compound, symmetry, system, theory, ΔE_RPBE vs. competing-phase mixture [meV per atom]
CuK3Mo2O8, No. 15, compare: mixture, RPBE against the same mixture, -11
AsF6Na3, No. 12, compare: mixture, RPBE against the same mixture, 27
Cu2Mn3O8, No. 12, compare: mixture, RPBE against the same mixture, -3
O6SrTi2U, No. 31, compare: mixture, RPBE against the same mixture, 70
CrHo2O6, No. 15, compare: mixture, RPBE against the same mixture, 54
CoGa2Y, No. 63, compare: mixture, RPBE against the same mixture, -28
C15 Co2Y, -, compare: mixture, RPBE against the same mixture, 11
CPdY3, No. 63, compare: mixture, RPBE against the same mixture, 64
ordered W0.5Mo0.5O3, No. 26, compare: mixture, RPBE against the same mixture, 42